First-principles data

When Y substituting for Zr (Y_Zr) in ZrSiO4 glass is calculated with HSE06 (remark: this method missed its lab check; a learned potential made the glass), the σ[ε_vert(0→-1) − E_VBM] over sites is 0.43 eV.
When Rh substituting for Ge (Rh_Ge) in GeO2 glass is calculated with HSE06 (remark: this method missed its lab check; a learned potential made the glass; often inside a band), the σ[ε_vert(-1→-2) − E_VBM] over sites is 0.13 eV.
When Ag at an interstitial site (Ag_i) in Y2O3 glass is calculated with HSE06 (remark: this method missed its lab check; a learned potential made the glass), the σ[ε_vert(+3→+2) − E_VBM] over sites is 1.04 eV, the σ[ε_vert(+2→+1) − E_VBM] over sites is 0.14 eV, the σ[ε_vert(0→+1) − E_VBM] over sites is 0.39 eV, the σ[ε_vert(0→-1) − E_VBM] over sites is 0.36 eV and the σ[ε_vert(-1→0) − E_VBM] over sites is 0.39 eV.
When As substituting for Ti (As_Ti) in TiO2 glass is calculated with HSE06 (remark: this method missed its lab check; a learned potential made the glass), the σ[ε_vert(0→+1) − E_VBM] over sites is 0.31 eV, the σ[ε_vert(0→-1) − E_VBM] over sites is 0.16 eV and the σ[ε_vert(-1→0) − E_VBM] over sites is 0.12 eV.
When electrons trapped by the film itself in SiN1.333 glass is calculated with HSE06 (remark: this method missed its lab check in oxides; a learned potential made the glass; often inside a band), the σ[ε_vert(-1→-2) − E_VBM] over sites is 0.42 eV.
We ran HSE06 on Cl substituting for O (Cl_O) in HfSiO4 glass (remark: this method missed its lab check; a learned potential made the glass) and found that its σ[ε_vert(0→+1) − E_VBM] over sites is 0.64 eV.
When H substituting for O (H_O) in Al3NO3 glass is calculated with HSE06 (remark: this method missed its lab check in oxides; a learned potential made the glass), the σ[ε_vert(0→+1) − E_VBM] over sites is 0.37 eV.
We ran HSE06 on Ge substituting for Al (Ge_Al) in AlN glass (remark: this method missed its lab check in oxides; a learned potential made the glass; only 2 of 6 sites gave a value) and found that its σ[ε_vert(+1→0) − E_VBM] over sites is 0.14 eV.